First-principles data

With DFT (r2SCAN), we obtain for YMg6Ti in P4/mmm an electrons per atom (filled shells, Y 4d) of 3.1, a band centre from the Fermi level (filled shells, Y 4d) of -1.21 eV, an electrons per atom (filled shells, Ti 3d) of 3.3 and a band centre from the Fermi level (filled shells, Ti 3d) of -1.02 eV.
Calculations on Nb3W4Mo in I4/mmm (pressure: 10 GPa) with DFT (r2SCAN) yield a volume of 16.0 Å³/atom.
With DFT (r2SCAN), we obtain for PdAuAl in P-62m a bulk modulus of 156 GPa.
Calculations on Ti2Ge in I4/mcm with HSE12s yield a calculated band gap of 0.00 eV.
With r2SCAN+U, we obtain for Co2O(PO4) in C2/c a calculated least direct gap of 1.27 eV.
With DFT (r2SCAN), we obtain for Ba2LiAuAs2 in P-6m2 (-2% biaxial strain in the (10-10) plane) a density of states within about 0.2 eV of the Fermi level of 0.018 states/eV per atom, an energy relative to the unstrained cell of 6.821 meV/atom and a mean in-plane stress, positive in tension of -2.073 GPa.
Calculations on TaV2Ni6Hg3 in Cmmm (with the lattice vectors of TaV2Ni6Zn3) with PET-OMat-S (machine-learned potential) yield a shear modulus (Hill average) of 81.42 GPa, a Young's modulus (Hill average) of 224.2 GPa, a Poisson's ratio (Hill average) of 0.377, a longitudinal speed of sound in a polycrystal of 5.457 km/s, a transverse speed of sound in a polycrystal of 2.428 km/s and an elastic Debye temperature of 352.5 K.
With r2SCAN+rVV10, we obtain for PuS2I2 in C2/m a hole mass (normal to the ab plane) of 3.8 m_e, a hole mass (along a) of 9.7 m_e and a hole mass (along b) of 12 m_e.
Calculations on Y2Ta4Al3N3 in C2/c with DFT (r2SCAN) yield a states at Fermi level with spin-orbit coupling of 0.41 per eV per atom and a cohesive energy with spin-orbit coupling of 6.22 eV/atom.
Calculations on Ca4CdO5 in I4/m with DFT (r2SCAN) yield an energy above hull of 0.0 meV/atom, a cohesive energy of 5.20 eV/atom and a density of 4.31 g/cm³.
With DFT (r2SCAN), we obtain for Ir3Al2C in P4_132 (nonmagnetic calculation) a density of 14.04 g/cm³, a cohesive energy of 6.16 eV/atom and a states at Fermi level of 0.307 per eV per atom.
With r2SCAN+rVV10, we obtain for C6H12CaO12Zn in C2/c a field gradient Vzz (Ca) of -1.89 ×10²¹ V/m², a field gradient's asymmetry (Ca) of 0.39, a quadrupole coupling size (Ca) of 1.87 MHz, a highest NQR line (Ca) of 0.394 MHz, a field gradient Vzz (Zn) of -2.57 ×10²¹ V/m² and a field gradient's asymmetry (Zn) of 0.16.
Calculations on CdSr4O5 in C2/m with PET-MAD-S 1.6 (machine-learned potential) yield a bulk modulus of 94 GPa.
Calculations on MgLa3O in Pm-3m (uniaxial strain ∥ [001]: -2%) with DFT (PBEsol) yield a volume of 25.4 Å³/atom.
Calculations on BiGaTeO6 in P312 with DFT (r2SCAN) yield an isochoric specific heat at 298 K of 0.338 J/(g K).
Calculations on ScCu4Ga in F-43m with DFT (r2SCAN) yield a states at the Fermi level of 0.055 per eV per atom.
With DFT (r2SCAN), we obtain for Sr2Pt3AuZn4 in P-4m2 a permittivity at 633 nm (ε1) of -11 and a permittivity at 633 nm (ε2) of 17.
With r2SCAN + spin-orbit coupling, we obtain for SrNbO2N in Ima2 a valence spin splitting of 10 meV and a conduction spin splitting of 0.00 meV.
Calculations on an Al_i center in 3R-CuAlO2 (under the most favorable growth conditions for the defect) with r2SCAN with HSE06 band edges (remark: further charges may be stable) yield a formation energy with Fermi level in mid gap of 8.98 eV.
With hybrid DFT (HSE06), we obtain for K3Dy2HoSe6 in C2/m (remark: 4f levels left out) a calculated band gap of 2.71 eV.
Calculations on Ag2ZnGeSe4 in I-4 with DFT (r2SCAN) yield a mean electronic permittivity of 8.37.
Calculations on NaScSn2Cl8 in P2/m with r2SCAN+rVV10 yield a mean Bader basin volume (Na) of 9.4 Å³, a mean Bader basin volume (Sc) of 9.7 Å³, a mean Bader basin volume (Sn) of 22.2 Å³ and a mean Bader basin volume (Cl) of 32.6 Å³.
Experiment gives CsPrHgSe3 (Cmcm) a density of 6.153 g/cm³ (orthorhombic, 153 K, calculated from X-ray cell). Calculations on CsPrHgSe3 in Cmcm with r2SCAN+rVV10 yield a shear modulus of 16.2 GPa, a Young's modulus of 40.2 GPa, a Poisson ratio of 0.24, a density of 6.06 g/cm³, a hydrostatic bulk modulus of 24.4 GPa and a universal anisotropy index of 1.1.
With r2SCAN+rVV10, we obtain for Y4Al2N in I4/mmm a volume of 24.2 Å³/atom.